Simulation summary

According to r2SCAN, Ca2Fe2NSi2 (space group C2/m) has a Si-site Vzz of 2.84 ×10²¹ V/m², an asymmetry parameter η of the Si EFG tensor of 0.53, a N-site Vzz of -1.96 ×10²¹ V/m², an asymmetry parameter η of the N EFG tensor of 0.55, a N quadrupolar coupling constant CQ (absolute value) of 0.966 MHz and a position of the highest-frequency peak in the nitrogen NQR spectrum of 0.857 MHz.
At the HSE06 level, As on C's site next to interstitial H in C (space group Fd-3m) (remark: As_C–H_i(+2) is lower with its parts further apart; shallow levels aren't counted) shows a q_max (most positive stable charge) of 2 e.
According to r2SCAN, Co6NiRh (space group P-6m2) has a net magnetization of 1.5 μB/atom.
At the r2SCAN with HSE06 band edges level, Ca substituting for Y (Ca_Y) in F3Y (space group P63/m) (remark: further charges may be stable) shows a ZPL (e⁻ capture at q = 0) of 7.90 eV, a Franck–Condon shift for electron capture at charge 0 of 2.91 eV, a mean phonon energy of the q → q − 1 electron-capture transition with q = 0 of 48 meV, a HR factor S, lower limit (e⁻ capture, charge state 0) of 60.3, a classical nonradiative multiphonon (NMP) barrier for electron capture in charge state 0 of 2.13 eV and a vertical emission energy for radiative electron capture by the 0 state of 4.99 eV.
According to r2SCAN+rVV10 shifted to the HSE06 gap, Cl8H2PtSr (space group P-1) has an index of refraction at 33° to the a-axis for a wavelength of 589 nm of 1.92, an index of refraction at 33° to the b-axis for a wavelength of 589 nm of 1.94 and a RI at 589 nm (22° from the c axis) of 2.01.
According to r2SCAN+rVV10, a film of Ir (001) on CaZrO3 (001) (remark: this method failed a lab check: a work of adhesion's change between two substrates) has a work of separation W_sep of 2.10 J/m^2, an adhesion work (no more than twice the surface energy of the metal) of 2.10 J/m^2 and a contact angle of 114 degrees.
According to r2SCAN, K2MgO6Pd2 (space group C2/m) has a calculated electronic band gap of 1.9 eV.
According to r2SCAN, Ca4GeP4 (space group P42/nmc) has an electron band mass of 0.53 m_0.
At the r2SCAN+DMFT at 600 K with J = 0.6 eV and a fixed double counting, paramagnetic level, TiFeGe (space group P-62m) (j: 0.6, double counting: fixed, bands: r2scan, kelvin: 600) shows a calculated paramagnetic-phase band gap from dynamical mean-field theory of 0.0 eV, a largest long-time local moment (z component, paramagnetic DMFT) of 0.68 μ_B and a largest DMFT instantaneous on-site magnetic moment (z component) of 1.75 μ_B.
According to r2SCAN, C15 HfW2 (space group Fd-3m) has a bulk modulus of 231 GPa.
According to r2SCAN, MgNZr3 (space group Pmmm) (-3.6% biaxial strain in the (100) plane, other dimensions held) (remark: without LO-TO splitting) has a highest Γ-point phonon frequency of 662 cm^-1.
According to r2SCAN, CrNi15Zn4 (space group P4/mmm) has a ρλ figure of merit along the worst transport axis of 31.1 ×10⁻¹⁶ Ω m² and a transport spin polarisation of 32 %.
At the r2SCAN level, Ge3Y3Zn (space group C2/m) shows an average volume per atom of 21 Å³ per atom.
According to r2SCAN, LaZnGa2Al (space group I-4m2) has a real part of the dielectric function at 633 nm of 1.6 and an absorptive part ε2 of the complex permittivity for 633 nm light of 25.
At the r2SCAN level, BaCdLaO6Ta (space group Cm) shows a b-axis electron effective mass of 0.87 m_0, an electron m* at 16° relative to the a axis of 2.9 m_0 and an electron effective mass at 16° from the normal to the ab plane of 7.2 m_0.
At the r2SCAN + SOC level, free carriers (electrons) in B6O12SeZn4 (space group I-43m) shows a (PF/τ)_max (300 K) of 2.8 ×10¹⁰ W/(m K² s), a (PF/τ)_max (600 K) of 7.7 ×10¹⁰ W/(m K² s) and a (PF/τ)_max (900 K) of 14 ×10¹⁰ W/(m K² s).
According to r2SCAN, a (21-3)-oriented surface of Gd4O12Zr3 (space group P1) (terminated by Gd4Zr3O9 over 3 O and, on the other side, terminated by 3 O over Gd4Zr3O9) has an averaged surface energy E_surf of 1.28 J/m^2, an energy of occupied surface states above the valence band maximum of 0.40 eV and an average isotropic surface stress (positive = tensile) of 1.0 N/m.
At the r2SCAN level, LiLa2AsO6 (space group C2/m) shows a hole mass 11° off the a-axis of 1.4 m_0, a b-axis hole effective mass of 1.7 m_0 and a m* of holes at 11° from the normal to (001) of 3.7 m_0.
According to MACE-MPA-0 (machine-learned potential), Fe5Ir (space group Cmmm) (remark: without LO-TO splitting) has a highest Γ-point phonon frequency of 256 cm^-1.
At the r2SCAN + SOC level, holes in the valence band of Cu2MgSnTe4 (space group I-4) (remark: The undoped crystal's own electrons and holes change the coefficient by 10 μV/K or more up to 10¹⁹ per cm³ at 300 K, up to 10²⁰ at 600 K and up to 10²⁰ at 900 K, and the second set's often at heavier doping and lower temperature too. Those values, of which some even have their sign reversed, hang on the gap, and on giving electrons and holes the same relaxation time. r2SCAN usually makes a gap too narrow. HSE06 gives these bands a gap of 0.54 eV) shows a maximum PF/τ at 600 K with a Seebeck coefficient of at least 100 μV/K in magnitude of 18 ×10¹⁰ W/(m K² s).
According to r2SCAN, Ga2O8Si2Sr (space group C2/c) has an optical dielectric constant of 2.67, an ionic part of the relative permittivity of 5.42, an optical index n of 1.63, a birefringence magnitude of 0.016, a R (below Eg) of 0.058 and an electronic polarizability αe of 15.6 Å³ per formula unit.
According to r2SCAN, PuGa (space group I4/mmm) has a formation energy of -0.6 eV/atom.
According to r2SCAN+U, F6MnNi2 (space group P-31m) has a Ni-site Vzz of 0.102 ×10²¹ V/m², an asymmetry parameter η of the Ni EFG tensor of 0.00, a Ni quadrupolar coupling constant CQ (absolute value) of 0.399 MHz, a position of the highest-frequency peak in the nickel NQR spectrum of 0.199 MHz, a Mn-site Vzz of -0.082 ×10²¹ V/m² and an asymmetry parameter η of the Mn EFG tensor of 0.00.
According to r2SCAN+U+rVV10, Br9Cs3RbV2 (space group C2/m) has a mean Bader charge on cesium atoms of 0.86 e, a mean Bader charge on rubidium atoms of 0.83 e, a mean Bader charge on vanadium atoms of 1.53 e and a mean Bader charge on bromine atoms of -0.72 e.